Computed values

crystal, symmetry, theory, "minimum optical mode frequency at Γ from a machine-learning force field (MLFF, imaginary modes negative) [cm⁻¹]", highest Γ-point phonon frequency without LO-TO splitting (machine-learning potential) [cm⁻¹], MLIP-predicted frequency of the softest cell-doubling mode (negative for an unstable mode) [cm⁻¹], "MLIP minimum phonon frequency ω_min (negative if imaginary, otherwise 0) [cm⁻¹]", upper limit of the phonon spectrum predicted by an ML potential [cm⁻¹], average phonon frequency from a machine-learning interatomic potential [cm⁻¹]
Nb2OTe2, P2_1/m, "PET-MAD, harmonic, on a structure that the potential relaxed and DFT didn't", 15, 811, 7, 0, 811, 205
GdIn3O6, P2_1/c, "PET-OMat, harmonic, on a structure that the potential relaxed and DFT didn't", 55, 610, 37, 0, 611, 291